Computed values

| Formula | Space group | Case | Functional | Result |
|---|---|---|---|---|
| tetragonal Ca₄La₄IrRu | No. 139 | +1% biaxial strain parallel to (001) | PET-OMat-S (machine-learned potential) | wavenumber of the lowest-lying optical phonon at the Brillouin zone centre (negative if imaginary) -34.30 cm-1 |
| hexagonal CuBe | No. 194 | - | DFT-r2SCAN | magnetic moment per atom 0.0 μB/atom |
| rhombohedral Li₂MnVF₆ | No. 146 | - | r2SCAN+U | distance to the convex hull 23 meV per atom; density 3.53 g/cm3 |
| NbRh6Pt2 | C2/m | - | DFT-r2SCAN | elastic stiffness C46 0.4 GPa |
| tetragonal KCu₂F₈ | No. 97 | - | DFT-r2SCAN | ρ × λ (worst axis) 659 ×10⁻¹⁶ Ω m²; spin polarization of the current -100 % |
| rhombohedral LaAl(BO₃)₂ | No. 148 | holes | HSE06 + SOC | peak relaxation-time-normalized power factor at 300 K 33 ×10¹⁰ W/(m K² s); peak relaxation-time-normalized power factor at 600 K 33 ×10¹⁰ W/(m K² s); peak relaxation-time-normalized power factor at 900 K 29 ×10¹⁰ W/(m K² s) |
| C14 Laves phase CsNa2 | P63/mmc | - | DFT-r2SCAN | SC transition temperature (mu star = 0.10) 0.00 K; SC transition temperature (mu star = 0.16) 0.00 K |
| monoclinic RuZnSb₆ | No. 12 | - | r2SCAN+rVV10 | Ru 4d orbital occupancy per atom 7.6; barycentre of the filled part of the Ru 4d band referenced to the Fermi energy -2.32 eV; Zn 3d orbital occupancy per atom 9.9; barycentre of the filled part of the Zn 3d band referenced to the Fermi energy -7.63 eV; Sb 5s orbital occupancy per atom 1.7; barycentre of the filled part of the Sb 5s band referenced to the Fermi energy -9.38 eV |